Computed values

Cs6BaCl8 (Fm-3m) | DFT-r2SCAN | volume of the conventional unit cell (Z = 4) 2734 Å³
triclinic Ca3MgNb2N6 (P1, no. 1) | SevenNet-0 (machine-learned potential) | volume of the conventional unit cell (Z = 1) 180.1 Å³
In2S3 (R-3c) | PET-OMat-S+D3(BJ) (machine-learned potential) | volume of the conventional unit cell (hexagonal axes, 30 atoms) 665.4 Å³
orthorhombic AsNiO3 (Pnma, no. 62) | DFT-PBEsol (remark: not the ground state; doubtful) | volume of the conventional unit cell (Z = 4) 198.3 Å³
tetragonal TaRuRhTi (P4mm, no. 99) | WC | volume of the conventional unit cell (4 atoms) 59.93 Å³
hexagonal ScRh3B2 (P6/mmm, no. 191) | DFT-r2SCAN | volume of the conventional unit cell 75.30 Å³ | number of formula units Z 1
orthorhombic HgGa2SiP4 (Pmn2_1, no. 31) | DFT-HSE06 | volume of the conventional unit cell 332.0 Å³ | number of formula units Z 2
rhombohedral strontium stannate (R-3c, no. 167) | DFT-PBEsol | volume of the conventional unit cell (hexagonal axes, 30 atoms) 397.1 Å³
tetragonal Gd2MnFeC4 (P-4m2, no. 115) | DFT-r2SCAN | volume of the conventional unit cell 97.84 Å³ | number of formula units Z 1
cubic TaMg (Pm-3m, no. 221) | EAM (force field) | volume of the conventional unit cell 39.10 Å³ | number of formula units Z 1
monoclinic KSO3F·H2O (Cc, no. 9) | r2SCAN+rVV10 | volume of the conventional unit cell (36 atoms) 464.8 Å³
tetragonal IrRh2Ga3 (P4/mmm, no. 123) | PET-OMat-S (machine-learned potential) | volume of the conventional unit cell 84.68 Å³ | number of atoms in the cell 6
trigonal Ba2Pt (P-3m1, no. 164) | r2SCAN+rVV10 | volume of the conventional unit cell 272.4 Å³ | number of formula units Z 2 | volume per atom 45.40 Å³
rhombohedral Mn2CrNbO6 (R3, no. 146) | r2SCAN+U | volume of the conventional unit cell (hexagonal axes) 336.3 Å³ | number of atoms in the cell 30
Cu2HgRuSe4 (P21) | r2SCAN+rVV10 | volume of the conventional unit cell 1550 Å³ | number of atoms in the cell 80
graphite (C) (P63/mmc) | GFN1-xTB (tight binding) | volume of the conventional unit cell (4 atoms) 34.22 Å³
rhombohedral LiCuSc2Se4 (R-3m, no. 166) | r2SCAN+rVV10 | volume of the conventional unit cell (hexagonal axes) 471.1 Å³ | number of formula units Z 3 | volume per atom 19.63 Å³
CoThCl6 (P-31c) | r2SCAN+U+rVV10 | volume of the conventional unit cell (Z = 2) 439.4 Å³
cubic BaIn2O4 (Fd-3m, no. 227) | DFT-r2SCAN | volume of the conventional unit cell (56 atoms) 899.9 Å³
rhombohedral Sn2AsS (R-3m, no. 166) | DFT-HSE06 | volume of the conventional unit cell (hexagonal axes) 285.1 Å³ | number of atoms in the cell 12
hexagonal Nb3Re3AlSi2 (P-62m, no. 189) | DFT-PBE | volume of the conventional unit cell 137.5 Å³ | number of formula units Z 1 | volume per atom 15.28 Å³
Magnéli phase V5O9 (P-1, no. 2) | DFT-r2SCAN | volume of the conventional unit cell 279.2 Å³ | number of atoms in the cell 28 | volume per atom 9.970 Å³
orthorhombic CaPdSi (Imm2, no. 44) | DFT-r2SCAN | volume of the conventional unit cell 228.0 Å³ | number of atoms in the cell 12
orthorhombic cobalt sulfate (Cmcm, no. 63) | SevenNet-0 (machine-learned potential) | volume of the conventional unit cell (Z = 4) 276.6 Å³